First-principles data

compound  space group  functional  result
tetragonal In2Ti  P4/mmm  r2SCAN  states at the Fermi level per eV per atom of its element (Ti 3d) 0.75; states at the Fermi level per eV per atom of its element (In 5s) 0.052; states at the Fermi level per eV per atom of its element (In 5p) 0.25
cubic OsTe2  Pa-3  r2SCAN  states at the Fermi level per eV per atom of its element (Os 5d) 0.032; states at the Fermi level per eV per atom of its element (Te 5s) 0.00; states at the Fermi level per eV per atom of its element (Te 5p) 0.006
MnRuRhGa  F-43m  r2SCAN  states at the Fermi level per eV per atom of its element (Mn 3d) 0.46; states at the Fermi level per eV per atom of its element (Ru 4d) 0.85; states at the Fermi level per eV per atom of its element (Rh 4d) 0.47; states at the Fermi level per eV per atom of its element (Ga 4s) 0.023; states at the Fermi level per eV per atom of its element (Ga 4p) 0.10
tetragonal Zn3Rh4As  P4/mmm  r2SCAN  states at the Fermi level per eV per atom of its element (Rh 4d) 0.36; states at the Fermi level per eV per atom of its element (Zn 3d) 0.008; states at the Fermi level per eV per atom of its element (As 4s) 0.088; states at the Fermi level per eV per atom of its element (As 4p) 0.14